DFT results

Cu₂SbTe (P6̄m2) by WC => unit cell volume (Z = 1) 77.79 Å³
LaPd2Ga (P63/mmc) by PBEsol => unit cell volume 159.4 Å³, number of formula units Z 2, volume per atom 19.92 Å³
1T-silicon ditelluride by r2SCAN+rVV10 => unit cell volume (Z = 1) 83.91 Å³
InW₃O₉ (P6mm) by r2SCAN+U => unit cell volume 180.8 Å³, number of formula units Z 1
KLiMg₂H₆ (P3̄1m) by HSE06 => unit cell volume 140.8 Å³, number of atoms in the cell 10
zinc-blende cadmium(II) sulfide by optB88-vdW => unit cell volume 209.6 Å³, number of atoms in the cell 8
Sc7AsS5 (Cmcm) by r2SCAN => unit cell volume (Z = 4) 958.4 Å³, volume per atom 18.43 Å³
Y3PBi2 (P-3m1) by PBEsol => unit cell volume 163.2 Å³, number of formula units Z 1
Hg₂NiWO₆ (R3) by r2SCAN => unit cell volume (hexagonal axes) 857.4 Å³, number of atoms in the cell 60, volume per atom 14.29 Å³
CuAu₅Si (P4/mmm) by r2SCAN => unit cell volume 117.8 Å³, number of formula units Z 1
Mo₃B₂C (Cmmm) by r2SCAN => unit cell volume (Z = 2) 125.3 Å³
Mo7Cu (P4/mmm) by MACE-MPA-0 (machine-learned potential) => unit cell volume 123.0 Å³, number of formula units Z 1, volume per atom 15.37 Å³
LiBiZr₂O₆ (Pmm2) by MACE-MPA-0+D3(BJ) (machine-learned potential) => unit cell volume 145.2 Å³, number of atoms in the cell 10
WMo₃ (R3̄m) by PBEsol => unit cell volume (hexagonal axes) 185.4 Å³, number of atoms in the cell 12
Mg₂Fe₂Se₅ (C2) by r2SCAN+rVV10 => unit cell volume 904.0 Å³, number of formula units Z 4
Na₂WF₇ (C2/c) by r2SCAN+U => unit cell volume (Z = 4) 524.0 Å³
TaWC₂ (P6₃/mmc) by r2SCAN => unit cell volume 85.44 Å³, number of formula units Z 2
mercury(II) orthoborate (Hg₃(BO₃)₂) (R3̄c) by PBE0 => unit cell volume (hexagonal axes, Z = 6) 999.2 Å³
Cd₂InBi₅ (Cm) by r2SCAN+rVV10 => unit cell volume (Z = 2) 473.3 Å³
Co₂Pt₂VGe (P6̄m2) by MACE-MPA-0 (machine-learned potential) => unit cell volume (6 atoms) 82.86 Å³, volume per atom 13.81 Å³
CdBiS₂Br (C2/m) by LDA => unit cell volume 478.5 Å³, number of atoms in the cell 20
AuCu3-type ScIn3 (Pm-3m) by r2SCAN => unit cell volume (Z = 1) 90.56 Å³, volume per atom 22.64 Å³
magnesium dititanate (MgTi₂O₅) (Pmmn) by r2SCAN => unit cell volume (Z = 2) 192.9 Å³
In₂GaAlS₆ (R3) by PBEsol => unit cell volume (hexagonal axes, 30 atoms) 589.6 Å³, volume per atom 19.65 Å³